Calculated properties

[r2SCAN+rVV10 shifted to the HSE06 gap] C6H14Cl4N2Pd (P-1, triclinic): refractive index for 589 nm light polarised at an angle of 45° to the b-axis = 1.77, 589 nm refractive index along an indicatrix axis inclined at 26° to a = 1.78, n (λ = 589 nm, E at 50° to c) = 1.86
[r2SCAN+rVV10 shifted to the HSE06 gap] SiTe (Cm): refractive index nc at 589 nm = 1.73, b-axis refractive index at 589 nm = 3.32, n(589 nm) for E ⊥ bc = 3.56
[r2SCAN+U shifted to the HSE06 gap] Rb2NiO2 (I4/mmm, tetragonal): n⊥c (λ = 589 nm) = 1.64, refractive index nc at 589 nm = 1.95
[r2SCAN shifted to the HSE06 gap] MoO3 (Pnma): refractive index along the a axis at 589 nm = 2.56, b-axis refractive index at 589 nm = 2.51, refractive index nc at 589 nm = 2.28; vs experimental value: refractive index 2.3
[r2SCAN shifted to the HSE06 gap + SOC] KMgIrH6 (P312, trigonal): n⊥c (λ = 589 nm) = 1.87, refractive index nc at 589 nm = 1.80
[r2SCAN+rVV10 shifted to the HSE06 gap] Ga2SbAs (I-42d): n⊥c (λ = 589 nm) = 4.31, refractive index nc at 589 nm = 4.33
[r2SCAN shifted to the HSE06 gap] BaCaGa4O8 (Imm2): refractive index along the a axis at 589 nm = 1.78, b-axis refractive index at 589 nm = 1.81, refractive index nc at 589 nm = 1.81
[r2SCAN+rVV10 shifted to the HSE06 gap] C20H14CdN16S2 (P-1, triclinic): 589 nm refractive index along an indicatrix axis inclined at 31° to a = 1.66, n (λ = 589 nm, E at 32° to c) = 1.97, refractive index n for 589 nm light polarised nearly perpendicular to (010) = 2.05